| formula | symmetry | method | result |
|---|---|---|---|
| Ag2O3 (disilver trioxide) | #43 | PBEsol+U+D3 | unit cell volume (40 atoms) 482.4 Å³ |
| AuAgGa2 | #63 | PBEsol | unit-cell volume 271.0 Å³; number of formula units Z 4 |
| MoTi3CN | #38 | vdW-DF | volume of the conventional unit cell (12 atoms) 156.9 Å³ |
| MoNiGa | I4mm | r2SCAN+rVV10 | cell volume V (Z = 2) 78.46 Å³; volume per atom 13.08 Å³ |
| Cu2AlSi2 | P-3m1 | HSE06 | cell volume (5 atoms) 74.12 Å³ |
| Mn5Ni | Amm2 | SevenNet-0 (machine-learned potential) | volume of the unit cell 131.6 Å³; number of formula units Z 2 |
| Ba | Fm-3m | optB86b-vdW | unit cell volume 234.2 Å³; number of atoms in the cell 4 |
| GaSb (gallium antimonide) | - | PET-OMat-S+D3(BJ) (machine-learned potential) | conventional cell volume (Z = 4) 230.2 Å³; volume per atom 28.78 Å³ |